With DFT (r2SCAN), we obtain for MgTiZn2 (space group P4/mmm) a volume of the conventional unit cell of 63.88 Å³, a number of formula units Z of 1 and a volume per atom of 15.97 Å³.
With DFT (PBEsol), we obtain for CoAg (space group P-6m2) a unit cell volume (2 atoms) of 27.51 Å³ and a volume per atom of 13.75 Å³.
Calculations on ordered Mg0.75Cd0.25S (space group P-43m) with PET-OMat-S (machine-learned potential) yield a cell volume of 190.6 Å³, a number of atoms in the cell of 8 and a volume per atom of 23.83 Å³.
Calculations on Ca2IP (space group P-3m1) with DFT (PBEsol) yield a cell volume of 118.1 Å³, a number of atoms in the cell of 4 and a volume per atom of 29.52 Å³.
With r²SCAN+rVV10, we obtain for GaI5Na4 (space group C2/m) a cell volume V (20 atoms) of 665.5 Å³ and a volume per atom of 33.27 Å³.
With rigid-ion Morse (force field), we obtain for Li8GeO6 (space group R-3) a volume of the conventional unit cell (hexagonal axes) of 373.0 Å³ and a number of atoms in the cell of 45.
Calculations on NaCsTe (space group P4/nmm) with DFT (LDA) yield a conventional cell volume of 230.3 Å³ and a number of formula units Z of 2.
With optB88-vdW, we obtain for AlGaIn4P6 (space group P3m1) a unit cell volume (12 atoms) of 300.2 Å³ and a volume per atom of 25.01 Å³.
With DFT (r2SCAN), we obtain for Cu4F13K3 (space group I4/mmm) a unit cell volume (Z = 2) of 488.8 Å³ and a volume per atom of 12.22 Å³.
With DFT (r2SCAN), we obtain for ordered CuAlSTe0.5Se0.5 (space group P1) a unit cell volume (8 atoms) of 169.5 Å³.
Calculations on fluorite-type BaBr2 (space group Fm-3m) with LAK yield a unit cell volume of 470.2 Å³ and a number of atoms in the cell of 12.
With DFT (PBE), we obtain for N4TiZr3 (space group Cmmm) a cell volume V of 184.9 Å³ and a number of formula units Z of 2.
Calculations on Al2LiNbO6 (space group R3) with DFT (r2SCAN) yield a unit cell volume (hexagonal axes) of 284.7 Å³ and a number of formula units Z of 3.
With DFT (PBEsol), we obtain for Si4Ta3Zr (space group Pmm2) (remark: doubtful) a unit-cell volume (Z = 1) of 129.1 Å³.
With DFT (PBE), we obtain for As2BaCuNi (space group I-4m2) a volume of the unit cell (Z = 2) of 207.1 Å³ and a volume per atom of 20.71 Å³.
With SevenNet-0 (machine-learned potential), we obtain for PtTe (space group P63/mmc) a unit-cell volume (Z = 2) of 89.39 Å³.
Calculations on CoIrSc8 (space group P-1) with r²SCAN+rVV10 yield a volume of the conventional unit cell of 210.7 Å³ and a number of atoms in the cell of 10.
With DFT (r2SCAN), we obtain for AlNa5O4 (space group Pbca) a unit cell volume (80 atoms) of 1054 Å³.
With DFT (r2SCAN), we obtain for Ga4Mn (space group Im-3m) a volume of the conventional unit cell (10 atoms) of 172.7 Å³.
With DFT (PBEsol), we obtain for CuPt-ordered In0.5Ga0.5P a unit cell volume (hexagonal axes) of 273.3 Å³ and a number of atoms in the cell of 12.
Calculations on GeLiPdY (space group F-43m) with MS2 yield a unit cell volume of 270.8 Å³ and a number of formula units Z of 4.
Calculations on S2TaTe2Ti (space group P3m1) with vdW-DF2 yield a unit cell volume of 158.0 Å³ and a number of formula units Z of 1.
Calculations on LiNaS (space group P4/nmm) with DFT (r2SCAN) yield a unit cell volume (6 atoms) of 104.5 Å³ and a volume per atom of 17.42 Å³.
With hybrid DFT (HSE06), we obtain for AgLa5S8 (space group F-43m) a cell volume V of 1702 Å³ and a number of formula units Z of 4.